First-principles data

Mo₆ZnSi [Pm3̄]; DFT (PBEsol); calculated band gap 0.00 eV